DFT results

formula  space group  theory  remark  result
GeSi2Te4S2  I-42d  r2SCAN  -  magnetic moment 0.00 μB per formula unit
MnIn2O4  Fd-3m  PBE  not the ground state  net moment 5.00 μB/formula unit
Hf2FeIn  P4/mmm  LDA  doubtful: it relaxed to a cell whose proportions differ from the given one's by over 8%  total magnetic moment 0.00 μB/formula unit
LiMgBN2  P4/nmm  HSE06+D3  -  net moment per formula unit 0.00 μB
Li3CeZr2S6  C2/m  r2SCAN  -  total magnetic moment 0.00 μB/formula unit
MgNiFeRuO6  R3  r2SCAN  -  magnetic moment 0.00 μB/formula unit
SrCo4Zn2  I4/mcm  PBE  another spin order may be lower  magnetic moment per formula unit 5.33 μB
BaRe2O6  Pbam  r2SCAN  -  total spin moment 0.00 μB per formula unit
Zr13Pd10Cu3Sn13  P1  r2SCAN  -  magnetic moment per formula unit 0.00 μB
LiGaS2  I-42d  r2SCAN  -  total magnetic moment per formula unit 0.00 μB
CdMn2Te3  P3m1  PBE  -  net magnetic moment 0.00 μB/formula unit
L21 Cu2TiAl  -  r2SCAN  -  magnetic moment 0.00 μB/formula unit
fct CoPt  -  BLYP  -  total spin moment 2.20 μB per formula unit
BaCo(PO4)F  P212121  r2SCAN+U  -  magnetic moment 0.00 μB per formula unit
TiCr2  Fd-3m  r2SCAN  -  magnetic moment per formula unit 0.00 μB
Sm3AlO6  P21/c  r2SCAN+rVV10  4f moments left out  total magnetic moment 0.00 μB/formula unit
VMoSn3Te10  Cm  BLYP  another spin order may be lower  net moment per formula unit 1.04 μB
W6RuC7  P-6m2  PBEsol  -  net magnetic moment per formula unit 0.00 μB
MgScCo4  F-43m  vdW-DF2  -  magnetic moment 4.63 μB/formula unit
GeSb2O6  P312  PBE  -  magnetic moment 0.00 μB per formula unit
Cd3In2Se6  R3  r2SCAN  -  total magnetic moment 0.00 μB/formula unit
Zr4AgHg3  I4/mmm  r2SCAN  the magnetic order is undecided  total magnetic moment 0.00 μB/formula unit
Co6Pd  P-3m1  PBEsol  another spin order may be lower  magnetic moment 9.95 μB/formula unit
KSr2Y2ZrSb2S2Cl  P4/nmm  r2SCAN  -  net magnetic moment 0.00 μB/formula unit
Mn8Si  Fmm2  r2SCAN  -  magnetic moment per formula unit 5.3 μB
Lu2Ni3B2C4  Cmmm  PBE  -  total spin moment per formula unit 0.00 μB
Na3V2MnO6  P-1  r2SCAN  -  total magnetic moment 0.01 μB/formula unit
VPd3Ni2Si2Ge  Pm  PBEsol  another spin order may be lower  total spin moment per formula unit 1.43 μB
ZrN2O5  P2  r2SCAN+rVV10  -  total spin moment 0.00 μB/formula unit
VAlO3  R-3  revPBE  other calculations of this phase find no net moment  magnetic moment 2.0 μB per formula unit
KMgAsO4  R-3  r2SCAN  -  magnetic moment 0.00 μB per formula unit
CsYHgTe3  Cmcm  HSEsol  -  total magnetic moment 0.00 μB per formula unit